First-principles data

According to DFT-r2SCAN, the Cd 3d core level of AgCdInS3 (Cm) (reference: cadmium, in space group 194) has a binding energy EB (E_VBM = 0) of 404.79 eV, a BE shift of -0.41 eV, an initial-state contribution to the core-level shift of -1.47 eV and a screening correction to the initial-state core-level shift of 1.06 eV.